First-principles data

r²SCAN run on TaGaSr2O6 (#12) finished: S_vib(50 K) = 15 J/(mol K), S_vib(100 K) = 60 J/(mol K), S_vib(200 K) = 151 J/(mol K), S_vib(298 K) = 224 J/(mol K), S_vib(600 K) = 377 J/(mol K), S_vib(1000 K) = 500 J/(mol K)